When AlAuSr [P2₁3] is calculated with PBEsol + spin-orbit coupling, the TCR at 300 K is 0.35 % per K, the electrical resistivity at 77 K is 9.7 uOhm cm, the resistivity of a 8 nm nanowire along the most favorable of the three axes at 300 K is 95 uOhm cm, the current-weighted electron mean free path at 300 K is 10 nm, the Drude scattering time τ at 300 K is 20 fs and the electronic contribution to the thermal conductivity at 300 K (Wiedemann–Franz law) is 15 W m⁻¹ K⁻¹.

When SnCa [Cmcm] is calculated with r2SCAN, the TCR at 300 K is 0.35 % per K, the electrical resistivity at 77 K is 7.3 uOhm cm, the resistivity of a 8 nm nanowire along the most favorable of the three axes at 300 K is 59 uOhm cm, the current-weighted electron mean free path at 300 K is 9.6 nm, the Drude scattering time τ at 300 K is 15 fs and the electronic contribution to the thermal conductivity at 300 K (Wiedemann–Franz law) is 19 W m⁻¹ K⁻¹.

We ran r2SCAN on heazlewoodite-type Ni₃Se₂ and found that its TCR at 300 K is 0.37 % per K, its electrical resistivity at 77 K is 2.2 uOhm cm, its resistivity of a 8 nm nanowire along the most favorable of the three axes at 300 K is 35 uOhm cm, its current-weighted electron mean free path at 300 K is 12 nm, its Drude scattering time τ at 300 K is 27 fs and its electronic contribution to the thermal conductivity at 300 K (Wiedemann–Franz law) is 44 W m⁻¹ K⁻¹.